Simulation summary

When orthorhombic Ta3BeB8 (space group Fmm2, #42) is calculated with r2SCAN meta-GGA, the unit cell volume (48 atoms) is 427.2 Å³. When tetragonal RuInSn (space group P4/nmm, #129) is calculated with r2SCAN meta-GGA, the unit cell volume (6 atoms) is 122.5 Å³ and the volume per atom is 20.42 Å³. We ran DFT (PBEsol) on tetragonal Hg2ZnTe3 (space group I-4m2, #119) and found that its unit cell volume is 387.1 Å³ and its number of atoms in the cell is 12. When rhombohedral H2NbBiO6 (space group R-3, #148) is calculated with SevenNet-l3i5 (machine-learned potential), the unit cell volume (hexagonal axes, 30 atoms) is 299.0 Å³. We ran r2SCAN+rVV10 on tetragonal Ti5Pt4Al (space group P4/mmm, #123) and found that its unit cell volume (10 atoms) is 156.0 Å³. We ran DFT (PBEsol) on Li2Mg2AsP (space group P-4m2) and found that its unit cell volume is 111.3 Å³ and its number of formula units Z is 1. We ran MACE-MPA-0 (machine-learned potential) on monoclinic Na3GaP2O8 (space group C2/m, #12) and found that its unit cell volume (Z = 2) is 325.5 Å³. When trigonal W3S5Se (space group P3m1, #156) is calculated with rev-vdW-DF2, the unit cell volume (9 atoms) is 165.3 Å³. We ran rVV10 on tetragonal K2Bi2O2SSe (space group P4mm, #99) and found that its unit cell volume (Z = 1) is 177.0 Å³. When orthorhombic CuV2O5 (space group Pmmn, #59) is calculated with r2SCAN meta-GGA, the unit cell volume (16 atoms) is 216.6 Å³ and the volume per atom is 13.54 Å³. We ran DFT-LDA on ferberite (FeWO4) (space group P2/c, #13) and found that its unit cell volume is 123.8 Å³ and its number of atoms in the cell is 12. When monoclinic Cu5Sn (space group C2/m, #12) is calculated with DFT (PBEsol), the unit cell volume is 155.6 Å³ and the number of formula units Z is 2. We ran PET-OMAD-S+D3(BJ) (machine-learned potential) on Al2PSb (space group Pmn21) and found that its unit cell volume is 188.9 Å³ and its number of formula units Z is 2. We ran vdW-DF2 on Hf3Ti2SSe9 (space group P3m1) and found that its unit cell volume is 397.4 Å³ and its number of formula units Z is 1. When tetragonal Li5TiNAs2 (space group P4/mmm, #123) is calculated with DFT-LDA, the unit cell volume (9 atoms) is 117.2 Å³. When NaP (space group P212121) is calculated with HSE06 hybrid DFT, the unit cell volume is 340.0 Å³ and the number of formula units Z is 8. When Mn5Fe2Pt3 (space group P4/mmm) is calculated with PET-OMat-S (machine-learned potential) (remark: doubtful: it relaxed to a cell whose proportions differ from the given one's by over 8%), the unit cell volume is 136.4 Å³, the number of atoms in the cell is 10 and the volume per atom is 13.64 Å³. When monoclinic Li4TiGeO6 (space group C2/c, #15) is calculated with r2SCAN meta-GGA, the unit cell volume (Z = 4) is 414.2 Å³ and the volume per atom is 8.630 Å³. When Y2TiZnAs2O2 (space group P-4m2) is calculated with r2SCAN meta-GGA, the unit cell volume is 137.9 Å³ and the number of atoms in the cell is 8. We ran MACE-MPA-0 (machine-learned potential) on trigonal Cd2Zn2S3Se (space group P3m1, #156) and found that its unit cell volume is 193.0 Å³ and its number of formula units Z is 1. When Fe4Co2IrPd (space group P4/mmm) is calculated with r2SCAN meta-GGA, the unit cell volume (Z = 1) is 101.7 Å³. We ran DFT (PBEsol) on hexagonal AuMg4As3 (space group P-6m2, #187) and found that its unit cell volume (8 atoms) is 171.8 Å³ and its volume per atom is 21.47 Å³. We ran MACE-MPA-0 (machine-learned potential) on monoclinic RePd6Au2 (space group C2/m, #12) and found that its unit cell volume (18 atoms) is 284.4 Å³. We ran HISS on trigonal B6P2AsSb3 (space group P3m1, #156) and found that its unit cell volume (12 atoms) is 177.9 Å³. We ran r2SCAN meta-GGA on rhombohedral Ba2Cu2Se (space group R-3m, #166) and found that its unit cell volume (hexagonal axes) is 441.1 Å³ and its number of atoms in the cell is 15. We ran BEEF-vdW on rhombohedral Cs2Nb3TcO12 (space group R3m, #160) and found that its unit cell volume (hexagonal axes) is 908.3 Å³, its number of atoms in the cell is 54 and its volume per atom is 16.82 Å³. We ran PET-OMat-S (machine-learned potential) on monoclinic ordered FeAsSb0.5P0.5 (space group C2/m, #12) and found that its unit cell volume (24 atoms) is 380.2 Å³ and its volume per atom is 15.84 Å³. We ran MACE-MPA-0 (machine-learned potential) on monoclinic TaAsO5 (space group C2/c, #15) (remark: doubtful: it relaxed to a cell whose proportions differ from the given one's by over 8%) and found that its unit cell volume (28 atoms) is 413.9 Å³. When tetragonal ThBe2C2 (space group I4/mcm, #140) is calculated with r2SCAN meta-GGA, the unit cell volume (Z = 4) is 244.0 Å³ and the volume per atom is 12.20 Å³. We ran r2SCAN+rVV10 on monoclinic Ba2GeAs2 (space group P21/c, #14) and found that its unit cell volume is 623.8 Å³, its number of formula units Z is 4 and its volume per atom is 31.19 Å³. We ran r2SCAN+rVV10 on orthorhombic K2NaAgSe2 (space group Ibam, #72) and found that its unit cell volume is 638.9 Å³, its number of atoms in the cell is 24 and its volume per atom is 26.62 Å³. We ran r2SCAN+rVV10 on orthorhombic RbSr2US5 (space group Immm, #71) and found that its unit cell volume is 532.4 Å³, its number of formula units Z is 2 and its volume per atom is 29.58 Å³.